HSE run on monoclinic CaGe2O5, oxygen-site vacancy (V_O), site 4e at 0 0.07 0.25 (remark: further charges may be stable) finished: transition level ε(+2/0) measured from the VBM = 3.03 eV, transition level ε(+2/0) measured down from the CBM = 1.60 eV, transition level ε(0/-2) measured from the VBM = 4.12 eV, transition level ε(0/-2) measured down from the CBM = 0.51 eV
r²SCAN with HSE06 band edges run on wurtzite AlAs, antisite aluminum on the arsenic sublattice (Al_As) finished: transition level ε(+2/+1) measured from the VBM = 0.00 eV, transition level ε(+2/+1) measured down from the CBM = 2.39 eV, transition level ε(+1/0) measured from the VBM = 0.57 eV, transition level ε(+1/0) measured down from the CBM = 1.82 eV, transition level ε(0/-1) measured from the VBM = 1.06 eV, transition level ε(0/-1) measured down from the CBM = 1.33 eV
HSE run on Sr6CaZr(BO3)6 in R-3, La on Ca's site (remark: further charges may be stable) finished: transition level ε(+1/0) measured from the VBM = 5.18 eV, transition level ε(+1/0) measured down from the CBM = 0.90 eV
r²SCAN with HSE06 band edges run on chalcopyrite AgGaS2, gallium-site silicon (Si_Ga) finished: transition level ε(+1/0) measured from the VBM = 2.22 eV, transition level ε(+1/0) measured down from the CBM = 0.03 eV
HSE run on delafossite AgRhO2 in #166, rhodium-site vacancy (V_Rh) finished: transition level ε(0/-1) measured from the VBM = 1.23 eV, transition level ε(0/-1) measured down from the CBM = 0.88 eV, transition level ε(-1/-2) measured from the VBM = 1.47 eV, transition level ε(-1/-2) measured down from the CBM = 0.64 eV, transition level ε(-2/-3) measured from the VBM = 1.73 eV, transition level ε(-2/-3) measured down from the CBM = 0.38 eV
DD-RSH-CAM run on chalcopyrite ZnSnN2 in #122, nitrogen-site vacancy (V_N) finished: transition level ε(+1/0) measured from the VBM = 1.25 eV, transition level ε(+1/0) measured down from the CBM = 0.00 eV
r²SCAN with HSE06 band edges run on Ca3Al2Si3O12 in Ia-3d, Ti on Al's site finished: transition level ε(+1/0) measured from the VBM = 4.06 eV, transition level ε(+1/0) measured down from the CBM = 3.01 eV, transition level ε(0/-1) measured from the VBM = 6.16 eV, transition level ε(0/-1) measured down from the CBM = 0.90 eV
r²SCAN with HSE06 band edges run on HfW2O8 in #198, oxygen interstitial (O_i) finished: transition level ε(+2/+1) measured from the VBM = 1.67 eV, transition level ε(+2/+1) measured down from the CBM = 3.77 eV, transition level ε(+1/0) measured from the VBM = 2.01 eV, transition level ε(+1/0) measured down from the CBM = 3.43 eV, transition level ε(0/-2) measured from the VBM = 2.76 eV, transition level ε(0/-2) measured down from the CBM = 2.68 eV
r²SCAN+rVV10 with HSE06 band edges run on Cd3BeTe4 in #215, cadmium interstitial (Cd_i) finished: transition level ε(+2/+1) measured from the VBM = 0.97 eV, transition level ε(+2/+1) measured down from the CBM = 1.12 eV, transition level ε(+1/0) measured from the VBM = 1.03 eV, transition level ε(+1/0) measured down from the CBM = 1.06 eV
HSE run on LiBa2ReN4 in #11, barium interstitial (Ba_i) (remark: further charges may be stable) finished: transition level ε(+2/+1) measured from the VBM = 2.61 eV, transition level ε(+2/+1) measured down from the CBM = 0.21 eV, transition level ε(+1/0) measured from the VBM = 2.77 eV, transition level ε(+1/0) measured down from the CBM = 0.05 eV
r²SCAN with HSE06 band edges run on Ca2Pb in #62, lead-site indium (In_Pb) finished: transition level ε(0/-1) measured from the VBM = 0.01 eV, transition level ε(0/-1) measured down from the CBM = 0.36 eV
r²SCAN with HSE06 band edges run on Ruddlesden-Popper SrLa2Al2O7, strontium-site vacancy (V_Sr) finished: transition level ε(-1/-2) measured from the VBM = 1.08 eV, transition level ε(-1/-2) measured down from the CBM = 3.30 eV
HSE run on Ge2SiS4 in #14, germanium-site arsenic (As_Ge), site 4e at 0.03 0.17 0.28 finished: transition level ε(+1/-1) measured from the VBM = 1.68 eV, transition level ε(+1/-1) measured down from the CBM = 1.36 eV
r²SCAN with HSE06 band edges run on CdPtGeO5 in #15, oxygen-site vacancy (V_O), site 8f at 0.11 0.21 0.62 (remark: further charges may be stable) finished: transition level ε(0/-1) measured from the VBM = 1.61 eV, transition level ε(0/-1) measured down from the CBM = 0.76 eV, transition level ε(-1/-2) measured from the VBM = 2.23 eV, transition level ε(-1/-2) measured down from the CBM = 0.14 eV
r²SCAN run on HfSiO4 in #141, nitrogen-nitrogen pair (N_O–N_O) (remark: the host may rearrange around N_O–N_O(+3)) finished: transition level ε(+3/+2) measured from the VBM = 0.79 eV
HSE run on rock-salt MgO, iron interstitial defect (Fe_i) (remark: further charges may be stable) finished: transition level ε(+3/+2) measured from the VBM = 1.03 eV, transition level ε(+3/+2) measured down from the CBM = 5.51 eV, transition level ε(+2/+1) measured from the VBM = 3.45 eV, transition level ε(+2/+1) measured down from the CBM = 3.09 eV, transition level ε(+1/0) measured from the VBM = 5.47 eV, transition level ε(+1/0) measured down from the CBM = 1.07 eV
r²SCAN+rVV10 with HSE06 band edges run on ordered Hg0.25Cd0.75Te in #215, cadmium-site lithium (Li_Cd) finished: transition level ε(0/-1) measured from the VBM = 0.04 eV, transition level ε(0/-1) measured down from the CBM = 1.08 eV
HSE run on ordered Hf0.5Zr0.5O2 in #7, oxygen-silicon pair (O_i–Si_Hf), an ordered alloy (remark: some electrons of Si_Hf–O_i(-4) may be the host's own; Si_Hf–O_i(-4) may not be converged) finished: transition level ε(-2/-4) measured from the VBM = 5.27 eV, transition level ε(-2/-4) measured down from the CBM = 0.32 eV
HSE run on Ge2SiO6 in #15, hydrogen interstitial defect (H_i) finished: transition level ε(+1/-1) measured from the VBM = 4.52 eV, transition level ε(+1/-1) measured down from the CBM = 1.38 eV
r²SCAN run on cubic In2O3, oxygen-site carbon (C_O) (remark: the host may rearrange around C_O(+4)) finished: transition level ε(+4/+2) measured from the VBM = 1.45 eV
r²SCAN+rVV10 with HSE06 band edges run on Sb2Te2S in #166, tellurium-site nitrogen (N_Te) finished: transition level ε(0/-1) measured from the VBM = 0.00 eV, transition level ε(0/-1) measured down from the CBM = 0.46 eV
r²SCAN with HSE06 band edges run on BaSr3Ti4O12 in I4mm, Ti vacancy (remark: further charges may be stable; By its imaginary polar vibration the perfect crystal would distort at 0 K, and these numbers are for the undistorted form) finished: transition level ε(+2/+1) measured from the VBM = 0.65 eV, transition level ε(+2/+1) measured down from the CBM = 2.69 eV, transition level ε(+1/-4) measured from the VBM = 1.06 eV, transition level ε(+1/-4) measured down from the CBM = 2.28 eV
HSE run on KCaF3 in #62, fluorine-site sulfur (S_F), site 8d at 0.21 0.54 0.71 (remark: further charges may be stable) finished: transition level ε(+3/+2) measured from the VBM = 2.52 eV, transition level ε(+3/+2) measured down from the CBM = 6.44 eV, transition level ε(+2/+1) measured from the VBM = 2.73 eV, transition level ε(+2/+1) measured down from the CBM = 6.23 eV, transition level ε(+1/0) measured from the VBM = 3.56 eV, transition level ε(+1/0) measured down from the CBM = 5.40 eV
r²SCAN with HSE06 band edges run on Ba3CdTa2O9 in P-3m1, Ni on Ta's site finished: transition level ε(-2/-3) measured from the VBM = 2.62 eV, transition level ε(-2/-3) measured down from the CBM = 2.48 eV
r²SCAN with HSE06 band edges run on RuSi4P4 in #1, phosphorus-site sulfur (S_P), site 1a at 0.16 0.02 0.32 (remark: further charges may be stable) finished: transition level ε(+1/-1) measured from the VBM = 1.93 eV, transition level ε(+1/-1) measured down from the CBM = 0.32 eV
r²SCAN run on 4H-SiC in #186, carbon-site chlorine (Cl_C) finished: transition level ε(+3/+2) measured from the VBM = 1.32 eV, transition level ε(+2/+1) measured from the VBM = 1.77 eV, transition level ε(+1/0) measured from the VBM = 2.04 eV, transition level ε(0/-1) measured from the VBM = 2.40 eV
HSE run on KNaS in #62, sulfur-site vacancy (V_S) (remark: further charges may be stable) finished: transition level ε(+2/+1) measured from the VBM = 1.40 eV, transition level ε(+2/+1) measured down from the CBM = 2.21 eV, transition level ε(+1/0) measured from the VBM = 2.58 eV, transition level ε(+1/0) measured down from the CBM = 1.04 eV
r²SCAN+rVV10 with HSE06 band edges run on SrThBr6 in Pmma, Li on Sr's site (remark: further charges may be stable) finished: transition level ε(0/-1) measured from the VBM = 1.19 eV, transition level ε(0/-1) measured down from the CBM = 2.62 eV
HSE run on ordered Cd0.25Zn0.75Se in #38, antisite selenium on the zinc sublattice (Se_Zn), site 4e at 0.5 0.25 0.25 (remark: further charges may be stable) finished: transition level ε(+2/+1) measured from the VBM = 0.11 eV, transition level ε(+2/+1) measured down from the CBM = 1.92 eV, transition level ε(+1/0) measured from the VBM = 0.38 eV, transition level ε(+1/0) measured down from the CBM = 1.65 eV, transition level ε(0/-2) measured from the VBM = 1.68 eV, transition level ε(0/-2) measured down from the CBM = 0.35 eV
r²SCAN run on glassy Al-N (50 at.% N, balance Al), nitrogen-site chlorine (Cl_N), mean over sites (remark: the same calculation in HSE06 failed its lab check in oxides; a learned potential made the glass) finished: transition level ε(+2/+1) measured from the VBM = 1.75 eV, transition level ε(+1/0) measured from the VBM = 1.73 eV, transition level ε(+2/0) measured from the VBM = 1.74 eV
r²SCAN with HSE06 band edges run on Na2BeSiO4 in #14, oxygen-site nitrogen (N_O), site 4e at 0.44 0.17 0.93 (remark: further charges may be stable) finished: transition level ε(0/-1) measured from the VBM = 3.10 eV, transition level ε(0/-1) measured down from the CBM = 3.42 eV
r²SCAN with HSE06 band edges run on Ca3SiO in #74, antisite silicon on the oxygen sublattice (Si_O) (remark: further charges may be stable) finished: transition level ε(+1/-1) measured from the VBM = 0.18 eV, transition level ε(+1/-1) measured down from the CBM = 0.41 eV, transition level ε(-1/-2) measured from the VBM = 0.55 eV, transition level ε(-1/-2) measured down from the CBM = 0.04 eV